Calculated properties

With SevenNet-0 (machine-learned potential), we obtain for Ta7Ni in Pm-3 a G_Hill of 48.15 GPa, a VRH Young's modulus of 133.9 GPa, an elastic stiffness c11 of 282.2 GPa, an elastic stiffness c12 of 165.6 GPa, an elastic stiffness c44 of 42.37 GPa and a Hill-averaged Poisson ratio of 0.391.
Calculations on La4SSe5 in Immm with PET-OMat-S (machine-learned potential) yield a G_Hill of 21.86 GPa, a VRH Young's modulus of 57.32 GPa, a Hill-averaged Poisson ratio of 0.311, a longitudinal acoustic velocity (polycrystalline average) of 3.932 km s⁻¹, a polycrystalline shear wave velocity of 2.059 km s⁻¹ and a Θ_D (elastic) of 216.8 K.